Crystal & Method & Interface separation energy [J/m²] & Shortest nearest-neighbour distance across the interface [angstrom] & Interfacial dipole energy [eV] \\
\hline
cubic Ge (111) with a trigonal SrZn$_2$P$_2$ (0001) overlayer & r2SCAN+rVV10 & 1.37 & 2.48 & -0.286 \\